Computed values

[DFT-r2SCAN] nickel impurity on the Ti site at the C49 TiSi₂(131)/Si(111) interface, areal density 1.3 × 10¹⁴ cm⁻² (remark: another sort of site lies lower; a nearly equal site gives another shift; an idealized interface; this method failed its lab check): electron barrier = 0.68 eV, hole barrier = 0.10 eV